Calculated properties

* Cu2CoSiO5 in C2/m, at T = 300 K: r2SCAN+U phonon frequency below which 50% of the heat is carried 50 cm⁻¹, phonon frequency below which 90% of the heat is carried 171 cm⁻¹
* Ti(SeO3)2 in P2_1/c, p-type carriers: HSE06 with spin–orbit coupling Seebeck coefficient at 900 K and a carrier concentration of 1e+18 cm⁻³ 855 uV/K, Seebeck coefficient at 900 K and a carrier concentration of 1e+19 cm⁻³ 657 uV/K, Seebeck coefficient at 900 K and a carrier concentration of 1e+20 cm⁻³ 458 uV/K, Seebeck coefficient at 900 K and a carrier concentration of 1e+21 cm⁻³ 260 uV/K
* Ag2PbSnF8 in P2/m: DFT-r2SCAN r2SCAN gap without SOC 2.28 eV
* Co3VSe2S2 in Cmm2: DFT-r2SCAN C44 19.6 GPa, C55 14.5 GPa, C66 31.4 GPa